DFT results

La₄SnCBi (Cmcm, no. 63); r²SCAN; average atomic basin volume of lanthanum from Bader analysis 25.8 Å^3; average atomic basin volume of tin from Bader analysis 50.8 Å^3; average atomic basin volume of carbon from Bader analysis 18.0 Å^3; average atomic basin volume of bismuth from Bader analysis 50.6 Å^3